Calculated properties

Task: estimate the DFT-HSE06 result for potassium gold fluoride (KAuF₄) in #140.
Answer: theoretical smallest valence-to-conduction band separation at the same k-point 4.61 eV, theoretical E_gap with SO coupling 4.53 eV and theoretical minimum direct band gap with spin-orbit coupling 4.53 eV

Task: estimate the DFT-r2SCAN result for silver hafnium oxide (Ag₂HfO₃) in #161.
Answer: theoretical smallest valence-to-conduction band separation at the same k-point 1.65 eV

Task: estimate the DFT-HSE06 result for thallium chromium oxide (TlCrO₄) in #62.
Answer: theoretical smallest valence-to-conduction band separation at the same k-point 3.12 eV, theoretical E_gap with SO coupling 3.04 eV and theoretical minimum direct band gap with spin-orbit coupling 3.12 eV

In the lab, Cs2ZnGe3Se8 (P212121) shows a band gap of 2.31 eV (orthorhombic).
Q: What does TASK give for Cs2ZnGe3Se8 in P212121 (on the r2SCAN+rVV10 structure)?
A: The theoretical smallest valence-to-conduction band separation at the same k-point is 2.30 eV.